compound; symmetry; functional; result
SrUCl6; R-3; HSE; sizes of the largest moments within atomic spheres (U) 1.88 μB
CuCdPdO4; Imma; HSE; "sizes of the largest moments within atomic spheres (Cu) 0.74 μB; sizes of the largest moments within atomic spheres (O) 0.12 μB"